First-principles data

Compound, Space group, Functional, Result
alpha-Sr2VO4, I4/mmm, r2SCAN+U, unit cell volume 186.9 Å³; number of formula units Z 2
Ta₂Si₃C₄Ge, I4̄m2, MS-PBEl, unit cell volume 273.5 Å³; number of formula units Z 2; volume per atom 13.67 Å³
ZrTiWSi₆, P2, r²SCAN, unit cell volume (9 atoms) 130.9 Å³
selenium, C2/m, rVV10, unit cell volume 115.3 Å³; number of atoms in the cell 4
Ca2Fe7O11, C2/m, r²SCAN, unit cell volume 418.4 Å³; number of atoms in the cell 40
RaYbSbH, P4/nmm, r2SCAN+rVV10, unit cell volume 221.6 Å³; number of formula units Z 2
Mg5HgSTeSe4, Cm, MACE-MPA-0 (machine-learned potential), unit cell volume 679.5 Å³; number of formula units Z 2
Zr₂V₃W, R3̄m, HSE06, "unit cell volume (hexagonal axes, Z = 3) 302.1 Å³"
LiCaMgGa, F4̄3m, PBEsol, unit cell volume (Z = 4) 324.2 Å³; volume per atom 20.26 Å³
Ta₂Mn₃Au, P6₃/mmc, HSEsol, unit cell volume (Z = 2) 163.3 Å³
BaSr2MgSi2O8, P-3m1, r²SCAN, unit cell volume 183.5 Å³; number of formula units Z 1
Be₄SeO₇, P6₃mc, r²SCAN, unit cell volume 202.1 Å³; number of atoms in the cell 24; volume per atom 8.420 Å³
Zr₂RuSi₂, P4/mbm, PET-OMat-S (machine-learned potential), unit cell volume 168.0 Å³; number of atoms in the cell 10
MoAu, P2₁/m, HSE06, unit cell volume (4 atoms) 67.17 Å³
K2BaMgP2O8, P-3m1, SevenNet-0+D3(BJ) (machine-learned potential), unit cell volume 185.7 Å³; number of formula units Z 1
CsTaSe3, Cmc21, r2SCAN+rVV10, unit cell volume 604.4 Å³; number of atoms in the cell 20
YScAlN3, P3m1, PBEsol, unit cell volume 67.48 Å³; number of atoms in the cell 6; volume per atom 11.25 Å³
Al₂Ga₃As₅, R3m, LDA, unit cell volume (hexagonal axes) 667.9 Å³; number of formula units Z 3
Ge5Si2C3, Cm, PBEsol, unit cell volume 278.0 Å³; number of atoms in the cell 20
Zr2TiNi4Si4, Imm2, r²SCAN, unit cell volume 301.0 Å³; number of atoms in the cell 22
Y₄IrIn, F4̄3m, r²SCAN, unit cell volume 2564 Å³; number of formula units Z 16
Bi₄GeTe₇, P3m1, r2SCAN+rVV10, unit cell volume (Z = 1) 403.4 Å³
MgHfAs₂, C2/m, HSE06, unit cell volume (8 atoms) 164.3 Å³; volume per atom 20.54 Å³
uranium nitride chloride, P4/nmm, r²SCAN, unit cell volume 108.9 Å³; number of formula units Z 2
TlSiS3, P-31m, rVV10, unit cell volume (10 atoms) 234.9 Å³
V₄GaSnC₂, P6̄m2, r²SCAN, unit cell volume 100.4 Å³; number of atoms in the cell 8
CrPI, R3m, rev-vdW-DF2, "unit cell volume (hexagonal axes, Z = 3) 200.6 Å³"
NbW₂Mo₉, Immm, PET-OMat-S (machine-learned potential), unit cell volume 385.0 Å³; number of formula units Z 2
InGaSe₂Te, Cm, optPBE-vdW, unit cell volume 593.0 Å³; number of formula units Z 4
TaOBr₂I, C2/m, SevenNet-l3i5+D3(BJ) (machine-learned potential), unit cell volume 546.0 Å³; number of atoms in the cell 20
chromium disilicide, Fddd, r²SCAN, unit cell volume 277.5 Å³; number of atoms in the cell 24
AlGaAs2, F-43m, GFN1-xTB (tight binding), unit cell volume 1460 Å³; number of formula units Z 16